Crystal	Symmetry	Method	Result
magnesium zirconate (MgZrO3)	R3c	SG4	unit cell volume (hexagonal axes) 342.0 Å³; number of formula units Z 6
Au4InSn2Sb	I4/mmm	PET-OMat-S (machine-learned potential)	cell volume V 381.7 Å³; number of atoms in the cell 16
Pd8TeS	P-4	hybrid DFT (HSE06)	unit cell volume 158.9 Å³; number of formula units Z 1
Cs4V2O7	C2/m	r2SCAN+U	unit cell volume 567.8 Å³; number of formula units Z 2